Q: What does r2SCAN give for Na(H2SeO3)(HSeO3) in Pc?
A: The ΔE_hull is 51 meV atom⁻¹, the cohesive energy (E_coh) is 3.55 eV atom⁻¹ and the D_calc is 3.09 g/cm3.
In the lab, Na(H2SeO3)(HSeO3) (P21/c) shows a density of 3.2 g/cm³ (298 K, directly measured density).

Q: What does r²SCAN+rVV10 give for Ca8Bi5At in I-4?
A: The ΔE_hull is 0.0 meV atom⁻¹, the D_calc is 5.81 g/cm3 and the E_form (SOC) is -1.100 eV atom⁻¹.

Q: What does r2SCAN give for NaCa2Si3O8(OH) in P-1?
A: The ΔE_hull is 0.0 meV atom⁻¹, the cohesive energy (E_coh) is 5.88 eV atom⁻¹ and the D_calc is 2.88 g/cm3.
Measurements on it find a density of 2.9 g/cm³ (pectolite, printed as specific gravity).

Q: What does r²SCAN+rVV10 give for C7H5Cl2O2Re in P21/m?
A: The ΔE_hull is 233 meV atom⁻¹, the cohesive energy (E_coh) is 5.14 eV atom⁻¹, the D_calc is 2.95 g/cm3 and the E_form (SOC) is -0.317 eV atom⁻¹.

Task: estimate the r²SCAN+rVV10 result for C13H18N2O4 in Cc.
Answer: ΔE_hull 116 meV atom⁻¹, cohesive energy (E_coh) 4.76 eV atom⁻¹ and D_calc 1.36 g/cm3

Task: estimate the r2SCAN result for Y6PoO12 in R-3.
Answer: ΔE_hull 0.0 meV atom⁻¹, cohesive energy (E_coh) 6.50 eV atom⁻¹, D_calc 5.86 g/cm3 and E_form (SOC) -3.255 eV atom⁻¹

Task: estimate the r²SCAN+rVV10 result for K2Dy2NpSe6 in C2/m (remark: 4f levels left out).
Answer: ΔE_hull 22 meV atom⁻¹, D_calc 5.44 g/cm3 and net moment of the non-4f electrons 0.00 μB per formula unit

Q: What does r2SCAN give for cubic antiperovskite Mg3PN?
A: The ΔE_hull is 14 meV atom⁻¹, the cohesive energy (E_coh) is 3.54 eV atom⁻¹ and the D_calc is 2.74 g/cm3.

Task: estimate the r2SCAN result for SrCoN3 in C2/m.
Answer: ΔE_hull 0.0 meV atom⁻¹, cohesive energy (E_coh) 4.57 eV atom⁻¹ and D_calc 3.77 g/cm3

Task: estimate the r²SCAN+U result for olivine MnFeSiO4.
Answer: ΔE_hull 0.0 meV atom⁻¹ and D_calc 4.23 g/cm3
Measurements on MnFeSiO4 (Pnma) find a density of 4.249 g/cm³ (olivine, 298 K, X-ray diffraction).

Q: What does r²SCAN+U give for FePdTeO6 in P42nm?
A: The ΔE_hull is 25 meV atom⁻¹, the D_calc is 6.38 g/cm3 and the E_form (SOC) is -1.120 eV atom⁻¹.

Q: What does r²SCAN+U+rVV10 give for TlRhVCl6 in P312?
A: The ΔE_hull is 43 meV atom⁻¹, the D_calc is 3.99 g/cm3 and the E_form (SOC) is -1.134 eV atom⁻¹.

Task: estimate the r2SCAN result for Ti3Sn2O10 in Cmm2.
Answer: ΔE_hull 36 meV atom⁻¹, cohesive energy (E_coh) 5.97 eV atom⁻¹, D_calc 5.40 g/cm3 and E_form (SOC) -2.704 eV atom⁻¹

Task: estimate the r²SCAN+U result for CsNp(PO4)2 in P-3.
Answer: ΔE_hull 20 meV atom⁻¹ and D_calc 4.39 g/cm3

Task: estimate the r²SCAN+U result for mullite-type Bi2Fe4O9.
Answer: ΔE_hull 0.0 meV atom⁻¹, D_calc 6.35 g/cm3 and E_form (SOC) -1.536 eV atom⁻¹
As measured, it has a density of 6530 kg/m³.

Task: estimate the r²SCAN+rVV10 result for Cs5Bi2At in I4/mcm.
Answer: ΔE_hull 23 meV atom⁻¹, D_calc 5.10 g/cm3 and E_form (SOC) -0.776 eV atom⁻¹

Q: What does r²SCAN+U give for BaCoNpO6 in P312?
A: The ΔE_hull is 150 meV atom⁻¹ and the D_calc is 6.42 g/cm3.

Q: What does r²SCAN+rVV10 give for PtP2S6 in R3?
A: The ΔE_hull is 8 meV atom⁻¹, the cohesive energy (E_coh) is 3.82 eV atom⁻¹, the D_calc is 4.01 g/cm3 and the E_form (SOC) is -0.297 eV atom⁻¹.

Q: What does r²SCAN+rVV10 give for SrAs2S4 in Cc?
A: The ΔE_hull is 85 meV atom⁻¹, the cohesive energy (E_coh) is 3.68 eV atom⁻¹ and the D_calc is 3.41 g/cm3.

Q: What does r²SCAN+U+rVV10 give for CsZnCrCl6 in P312?
A: The ΔE_hull is 46 meV atom⁻¹ and the D_calc is 2.94 g/cm3.

Task: estimate the r2SCAN result for Ca3TeO6 in R3.
Answer: ΔE_hull 32 meV atom⁻¹, cohesive energy (E_coh) 5.14 eV atom⁻¹, D_calc 4.27 g/cm3 and E_form (SOC) -2.581 eV atom⁻¹

Task: estimate the r²SCAN+rVV10 result for BiAsN in Cm.
Answer: ΔE_hull 101 meV atom⁻¹, cohesive energy (E_coh) 3.41 eV atom⁻¹, D_calc 5.67 g/cm3 and E_form (SOC) 0.085 eV atom⁻¹

Q: What does r²SCAN+rVV10 give for C12H19N3O4 in Pc?
A: The ΔE_hull is 209 meV atom⁻¹, the cohesive energy (E_coh) is 4.55 eV atom⁻¹ and the D_calc is 1.37 g/cm3.

Task: estimate the r2SCAN result for SnP2O7 in P21/c.
Answer: ΔE_hull 0.0 meV atom⁻¹, cohesive energy (E_coh) 5.23 eV atom⁻¹, D_calc 3.55 g/cm3 and E_form (SOC) -2.233 eV atom⁻¹